[DFT-PBE] Al4C2Sn in R3m: volume of the conventional unit cell (hexagonal axes, 21 atoms) = 330.2 Å³
[DFT-r2SCAN] Pb2HgSnTe4 in R3m (remark: doubtful: this method may have relaxed the cell to another structure than the given one): unit cell volume (hexagonal axes, Z = 3) = 785.1 Å³
[DFT-PBEsol] Mg2ZrAu in I4/mmm: volume of the conventional unit cell = 314.3 Å³, number of atoms in the cell = 16
[DFT-r2SCAN] BaSrCuP2 in Cmc2_1: unit cell volume (Z = 4) = 544.4 Å³
[DFT-HSE06] CoGa2SSe3 in P1 (remark: not the ground state): unit cell volume = 164.7 Å³, number of formula units Z = 1
[PET-OMat-S (machine-learned potential)] tantala in Pmmn: conventional cell volume (Z = 2) = 197.9 Å³
[PBEsol+U] YPt4Ag in F-43m: unit cell volume = 416.4 Å³, number of formula units Z = 4
[DFT-PBEsol] SiZrCN in R3m: volume of the conventional unit cell (hexagonal axes) = 121.3 Å³, number of formula units Z = 3, volume per atom = 10.11 Å³
[vdW-DF3-opt1] AuCuSi in F-43m: volume of the unit cell (12 atoms) = 189.2 Å³, volume per atom = 15.77 Å³
[DFT-PBEsol] BaLaZr2N5 in P4/mmm: cell volume (9 atoms) = 143.3 Å³, volume per atom = 15.92 Å³
[DFT-r2SCAN] Y3Ru in Cmcm: unit cell volume = 430.9 Å³, number of formula units Z = 4
[DFT-r2SCAN] MnRuRhGe in F-43m: cell volume V = 218.0 Å³, number of formula units Z = 4
[DFT-r2SCAN] Hf2Pd4Pt9 in Cmmm: unit cell volume = 938.4 Å³, number of atoms in the cell = 60
[DFT-HSE06] In3AsSb2 in I-4m2: volume of the unit cell = 393.7 Å³, number of atoms in the cell = 12, volume per atom = 32.81 Å³
[r²SCAN+rVV10] NaMg2Zr3 in P-6m2: volume of the conventional unit cell (6 atoms) = 144.9 Å³, volume per atom = 24.15 Å³
[GFN1-xTB (tight binding)] In4NP3 in R3m: volume of the unit cell (hexagonal axes) = 584.7 Å³, number of atoms in the cell = 24
[DFT-HSE06] Hg2Ge2P3Sb in C2: volume of the unit cell = 388.8 Å³, number of atoms in the cell = 16
[r²SCAN+rVV10] MnPdGa in P6_3/mmc: unit cell volume = 88.38 Å³, number of atoms in the cell = 6
[r²SCAN+rVV10] MgBeH3F7 in P3: volume of the conventional unit cell = 121.1 Å³, number of formula units Z = 1, volume per atom = 10.09 Å³
[DFT-HSE06] Pb2MgS3 in P-3m1: unit-cell volume = 141.0 Å³, number of atoms in the cell = 6
[MS0] zinc hexafluorotitanate in Fm-3m: unit-cell volume = 472.1 Å³, number of atoms in the cell = 32
[DFT (LDA)] Ti3Te in Pm-3m: cell volume V (Z = 1) = 66.36 Å³, volume per atom = 16.59 Å³
[revPBE] cobalt aluminide in P-6m2: unit cell volume (2 atoms) = 25.15 Å³, volume per atom = 12.58 Å³
[DFT-r2SCAN] CaGaSi in P-6m2: volume of the unit cell = 64.20 Å³, number of formula units Z = 1
[r²SCAN+rVV10] ScTe2 in P-3m1: volume of the unit cell = 90.66 Å³, number of atoms in the cell = 3
[DFT-r2SCAN] Hf3Co8Cu in R3m: conventional cell volume (hexagonal axes, 36 atoms) = 472.7 Å³
[DFT-PBEsol] TaW3N4 in Cmm2: unit-cell volume (16 atoms) = 163.0 Å³, volume per atom = 10.19 Å³
[DFT-HSE06] UCuGa in P6_3/mmc: volume of the conventional unit cell (6 atoms) = 103.5 Å³
[DFT-r2SCAN] Co2PdNiGe8 in C2: unit cell volume = 361.1 Å³, number of atoms in the cell = 24
[DFT-r2SCAN] Mn2Pd in Cmmm: volume of the unit cell = 532.8 Å³, number of atoms in the cell = 36
[DFT-r2SCAN] Ru2Sn13 in P-1: unit cell volume = 383.6 Å³, number of formula units Z = 1
[PET-MAD-S 1.6 (machine-learned potential)] Au3Ag in I4/mmm: volume of the conventional unit cell = 141.8 Å³, number of formula units Z = 2